With r2SCAN+rVV10, we obtain for KLiRuCl₆ (P-31c, trigonal) a nearest neighbours (Ru–Cl) of 2.34 Å, a nearest neighbours (Li–Cl) of 2.51 Å and a nearest neighbours (K–Cl) of 3.07 Å.
With r2SCAN, we obtain for Ca₄ScZn₅ (P4/mmm, tetragonal) a nearest neighbours (Zn–Zn) of 2.86 Å, a nearest neighbours (Sc–Zn) of 2.90 Å and a nearest neighbours (Ca–Zn) of 3.13 Å.